C₆H₂₁Cl₃N₂ (P2₁) was studied in r2SCAN+rVV10 shifted to the HSE06 gap, where its refractive index at long wavelengths equals 1.58, its electronic permittivity equals 2.51, its refractive index at 589 nm equals 1.60, its birefringence at long wavelengths equals 0.058, its birefringence at 589 nm equals 0.062 and its Abbe number equals 57.
Within r2SCAN+U+rVV10 shifted to the HSE06 gap, VTl₂KCl₆ (R3̄) is found to have a refractive index at long wavelengths of 1.87, an electronic permittivity of 3.48, a refractive index at 589 nm of 1.91, a birefringence at long wavelengths of 0.009, a birefringence at 589 nm of 0.016 and a Abbe number of 24.
Sr3ZnAl4O10 (Pca21) was studied in r2SCAN shifted to the HSE06 gap, where its refractive index at long wavelengths equals 1.67, its electronic permittivity equals 2.80, its refractive index at 589 nm equals 1.69, its birefringence at long wavelengths equals 0.010, its birefringence at 589 nm equals 0.011 and its Abbe number equals 55.
Ag₂BaSiTe₂S₂ (C2) was studied in r2SCAN+rVV10 shifted to the HSE06 gap, where its refractive index at long wavelengths equals 2.66, its electronic permittivity equals 7.07, its refractive index at 589 nm equals 2.93, its birefringence at long wavelengths equals 0.154, its birefringence at 589 nm equals 0.236 and its onset of direct absorption at 1 per μm equals 2.39 eV.
Within r2SCAN shifted to the HSE06 gap, BiSF (P6₃mc) is found to have a refractive index at long wavelengths of 2.59, an electronic permittivity of 6.73, a refractive index at 589 nm of 2.82, a birefringence at long wavelengths of 0.089, a birefringence at 589 nm of 0.189 and an onset of direct absorption at 1 per μm of 2.69 eV.
Within r2SCAN+rVV10 shifted to the HSE06 gap, SnAl₂OCl₆ (P2₁/c) is found to have a refractive index at long wavelengths of 1.78, an electronic permittivity of 3.16, a refractive index at 589 nm of 1.82, a birefringence at long wavelengths of 0.034, a birefringence at 589 nm of 0.039 and a Abbe number of 28.
Within r2SCAN+rVV10 shifted to the HSE06 gap, Ga₂Te₅ (Cmc2₁) is found to have a refractive index at long wavelengths of 3.68, an electronic permittivity of 13.5, a refractive index at 589 nm of 4.53, a birefringence at long wavelengths of 0.858, a birefringence at 589 nm of 1.405 and an onset of direct absorption at 1 per μm of 1.35 eV.
C₆H₁₂Cl₂CuN₄O₄ (P2₁/c) was studied in r2SCAN+rVV10 shifted to the HSE06 gap, where its refractive index at long wavelengths equals 1.64, its electronic permittivity equals 2.69, its refractive index at 589 nm equals 1.66, its birefringence at long wavelengths equals 0.208, its birefringence at 589 nm equals 0.222 and its Abbe number equals 49.
Within r2SCAN shifted to the HSE06 gap, La₆O₈Se (R3̄) is found to have a refractive index at long wavelengths of 2.10, an electronic permittivity of 4.41, a refractive index at 589 nm of 2.15, a birefringence at long wavelengths of 0.024, a birefringence at 589 nm of 0.025 and a Abbe number of 29.
Within r2SCAN+U+rVV10 shifted to the HSE06 gap, TlCu2MoCl8 (P-1) is found to have a refractive index at long wavelengths of 2.41, an electronic permittivity of 5.80, a refractive index at 589 nm of 1.85, a birefringence at long wavelengths of 0.406, a birefringence at 589 nm of 0.464 and an onset of direct absorption at 1 per μm of 0.87 eV.
Within r2SCAN shifted to the HSE06 gap, SnScF₇ (P2₁/c) is found to have a refractive index at long wavelengths of 1.50, an electronic permittivity of 2.26, a refractive index at 589 nm of 1.51, a birefringence at long wavelengths of 0.012, a birefringence at 589 nm of 0.012 and a Abbe number of 74.
Ge₃O₄ (Pbam) was studied in r2SCAN shifted to the HSE06 gap, where its refractive index at long wavelengths equals 2.22, its electronic permittivity equals 4.91, its refractive index at 589 nm equals 2.35, its birefringence at long wavelengths equals 0.305, its birefringence at 589 nm equals 0.470 and its onset of direct absorption at 1 per μm equals 2.62 eV.
Lu₂TlF₇ (Cmmm) was studied in r2SCAN shifted to the HSE06 gap, where its refractive index at long wavelengths equals 1.59, its electronic permittivity equals 2.53, its refractive index at 589 nm equals 1.61, its birefringence at long wavelengths equals 0.008, its birefringence at 589 nm equals 0.008 and its Abbe number equals 58.
Within r2SCAN+rVV10 shifted to the HSE06 gap, KRbGeS₃ (C2/m) is found to have a refractive index at long wavelengths of 1.96, an electronic permittivity of 3.82, a refractive index at 589 nm of 2.02, a birefringence at long wavelengths of 0.105, a birefringence at 589 nm of 0.120 and a Abbe number of 21.
Within r2SCAN+rVV10 shifted to the HSE06 gap, C₈H₁₂Ag₂N₄O₆S (C2/c) is found to have a refractive index at long wavelengths of 1.79, an electronic permittivity of 3.19, a refractive index at 589 nm of 1.84, a birefringence at long wavelengths of 0.115, a birefringence at 589 nm of 0.123 and a Abbe number of 16.
C15H6BrF4N (P-1) was studied in r2SCAN+rVV10 shifted to the HSE06 gap, where its refractive index at long wavelengths equals 1.98, its electronic permittivity equals 3.91, its refractive index at 589 nm equals 2.19, its birefringence at long wavelengths equals 0.958, its birefringence at 589 nm equals 1.373 and its onset of direct absorption at 1 per μm equals 2.87 eV.
GdPSeS3 (P-1) was studied in r2SCAN+rVV10 shifted to the HSE06 gap, where its refractive index at long wavelengths equals 2.36, its electronic permittivity equals 5.56, its refractive index at 589 nm equals 2.48, its birefringence at long wavelengths equals 0.171, its birefringence at 589 nm equals 0.208 and its Abbe number equals 14.
AcBrF₂ (Cmcm) was studied in r2SCAN shifted to the HSE06 gap, where its refractive index at long wavelengths equals 1.75, its electronic permittivity equals 3.08, its refractive index at 589 nm equals 1.78, its birefringence at long wavelengths equals 0.116, its birefringence at 589 nm equals 0.126 and its Abbe number equals 46.
Within r2SCAN shifted to the HSE06 gap, MgB4 (Pnma) is found to have a refractive index at long wavelengths of 3.22, an electronic permittivity of 10.3, a refractive index at 589 nm of 3.51, a birefringence at long wavelengths of 0.497, a birefringence at 589 nm of 0.796 and an onset of direct absorption at 1 per μm of 1.11 eV.
C₃H₇N₃O₄S (P2₁/c) was studied in r2SCAN+rVV10 shifted to the HSE06 gap, where its refractive index at long wavelengths equals 1.62, its electronic permittivity equals 2.63, its refractive index at 589 nm equals 1.64, its birefringence at long wavelengths equals 0.094, its birefringence at 589 nm equals 0.099 and its Abbe number equals 58.
Within r2SCAN shifted to the HSE06 gap, RhZnF₆ (R3̄) is found to have a refractive index at long wavelengths of 1.80, an electronic permittivity of 3.25, a refractive index at 589 nm of 2.00, a birefringence at long wavelengths of 0.069, a birefringence at 589 nm of 0.228 and an onset of direct absorption at 1 per μm of 2.24 eV.
Within r2SCAN shifted to the HSE06 gap, PaMnP₂N₆ (C2/c) is found to have a refractive index at long wavelengths of 2.54, an electronic permittivity of 6.47, a refractive index at 589 nm of 2.72, a birefringence at long wavelengths of 0.310, a birefringence at 589 nm of 0.349 and an onset of direct absorption at 1 per μm of 2.35 eV.
Within r2SCAN shifted to the HSE06 gap, BiKRbF₆ (P3̄1c) is found to have a refractive index at long wavelengths of 1.47, an electronic permittivity of 2.17, a refractive index at 589 nm of 1.49 and a birefringence at long wavelengths of 0.022.
Within r2SCAN shifted to the HSE06 gap, GaIrVLi (F4̄3m) is found to have a refractive index at long wavelengths of 5.24, an electronic permittivity of 27.4, a refractive index at 589 nm of 4.14, an onset of direct absorption at 1 per μm of 1.19 eV, a calculated onset above band gap of 0.17 eV and an onset of direct absorption at 10 per μm of 1.31 eV.